Q: What does rev-vdW-DF2 give for In2C3N6 (space group R-3c)?
A: The computed band gap is 2.11 eV.

Q: What does r2SCAN give for RhSBr (space group F-43m)?
A: The mean electron effective mass is 0.48 electron masses.